First-principles data

Ca5P8 (space group C2/m) | DFT (r2SCAN) | specific heat at 300 K: 0.651 J/(g K)
CaF₆Rh (space group R-3) | DFT (r2SCAN) | specific heat at 300 K: 0.658 J/(g K)
Cr2(CN2)3 (space group R-3c) | DFT (r2SCAN) | specific heat at 300 K: 0.755 J/(g K)